Calculated properties

| crystal | space group | theory | result |
|---|---|---|---|
| Cs2MoO2S2 | P21/c | r2SCAN + SOC | valence spin splitting 0.00 meV; valence spin splitting coefficient α 0.00 eV Å; conduction spin splitting 0.00 meV; conduction spin splitting coefficient α 0.00 eV Å |
| Na2Ti3O7-type lithium trititanate | - | DFT-r2SCAN | shear modulus 58 GPa; Young's modulus 147 GPa |